Calculated properties

compound & space group & functional & remark & result \\
\hline
Cr2(SO4)3 & R-3 & rev-vdW-DF2 & in its own antiferromagnetic order & magnetic moment 0.0 μ_B/atom \\
K$_2$MgZrS$_4$ & P2/m, no. 10 & PBEsol & doubtful & ε$_s$ 22 \\